crystal, symmetry, case, functional, result
CrGeO₄, Cmmm, -, "r2SCAN, quasi-harmonic to first order, at constant pressure, with the electrons' part, if any", heat capacity at constant pressure at 300 K by r2SCAN 107.4 J/(mol K)
Co₃Pd, -, "(0001)-oriented film, about 8 Å thick, with Ni for the outermost Pd", PBEsol+DMFT, electronic heat capacity coefficient γ 148.32 mJ/(mol K²)